Calculations on NiAl3 (R-3m) with PET-OMat-S (machine-learned potential) yield a unit cell volume (hexagonal axes) of 173.5 Å³ and a number of formula units Z of 3.
Calculations on intermetallic Y₂ZrCu₃ (P3̄m1, No. 164) with DFT (PBEsol) yield a conventional cell volume (Z = 1) of 113.4 Å³.
With DFT (r2SCAN), we obtain for lanthanum gold germanide (La₃Au₈Ge₃) (C2/m, No. 12) a unit cell volume of 596.7 Å³ and a number of formula units Z of 2.
Calculations on MgZr3N (Pm-3m) with MACE-MPA-0 (machine-learned potential) yield a unit cell volume (5 atoms) of 92.60 Å³.
With DFT (r2SCAN), we obtain for barium terbium telluride (Ba₅TbTe₃) (P4/nmm, No. 129) a volume of the conventional unit cell of 882.5 Å³ and a number of formula units Z of 2.
With HSE06+D3, we obtain for CuHgSeI (P2₁2₁2₁, No. 19) a conventional cell volume of 423.0 Å³ and a number of atoms in the cell of 16.
Calculations on Na3BiSe3 (Pnma) with r2SCAN+rVV10 yield a conventional cell volume of 740.0 Å³, a number of formula units Z of 4 and a volume per atom of 26.43 Å³.
Calculations on intermetallic ScCuGa₂ (Cmcm, No. 63) with DFT (r2SCAN) yield a cell volume V of 253.8 Å³ and a number of formula units Z of 4.
With MACE-MPA-0 (machine-learned potential), we obtain for Ge₂STe (Pmc2₁, No. 26) (remark: doubtful: it relaxed to a cell whose proportions differ from the given one's by over 8%) a unit cell volume of 253.6 Å³, a number of formula units Z of 2 and a volume per atom of 31.70 Å³.
Calculations on intermetallic CaNiCu₂ (R3m, No. 160) with DFT (PBEsol) yield a cell volume (hexagonal axes, 12 atoms) of 204.6 Å³.
Calculations on AgGaTe2 (I-42d) with hybrid DFT (HSE06) yield a unit-cell volume of 494.2 Å³ and a number of formula units Z of 4.
Calculations on intermetallic InNiSn (F4̄3m, No. 216) with PET-OMat-S (machine-learned potential) yield a unit cell volume (Z = 4) of 242.0 Å³.
Calculations on ZnCdGaSc3O8 (R3m) with MACE-MPA-0 (machine-learned potential) yield a cell volume (hexagonal axes, Z = 3) of 523.2 Å³.
With MACE-MPA-0 (machine-learned potential), we obtain for marcasite-type FeP2 (Pnnm) a unit cell volume (Z = 2) of 75.50 Å³.
Calculations on Al₂AsSb (P3m1, No. 156) with PBEsol+D3 yield a volume of the conventional unit cell (4 atoms) of 103.5 Å³.
Calculations on hafnium zirconium nitride (HfZrN₂) (P3̄m1, No. 164) with DFT (PBEsol) yield a cell volume of 92.55 Å³ and a number of atoms in the cell of 8.